Computed values

DFT (PBE) gives Gd3Pd2N3 (space group I4/mmm) a net magnetisation of 21.00 μB per formula unit.

HSE06 hybrid DFT predicts that AcZnAsO (space group R-3m) has a magnetic moment per formula unit of 0.00 μB.

r2SCAN meta-GGA gives IrPd3Pt12 (space group P4/mmm) a net moment per formula unit of 0.00 μB.

r2SCANh gives Mg16TeSe8S7 (space group I-42m) a magnetic moment per formula unit of 0.00 μB.

r2SCAN meta-GGA predicts that Sr2Ca2Mn3O9 (space group Imm2) has a magnetic moment of 0.00 μB per formula unit.

HSE06 hybrid DFT gives SrLaAlO4 (space group I4mm) a total spin moment per formula unit of 0.00 μB.

r2SCAN meta-GGA gives Sr4Fe4O11 (space group Cmmm) (remark: other calculations of this phase find no net moment) a total magnetic moment of 17.42 μB per formula unit.

r2SCAN meta-GGA predicts that EuRu2Ge2 (space group Fddd) has a net magnetic moment of 6.92 μB/formula unit.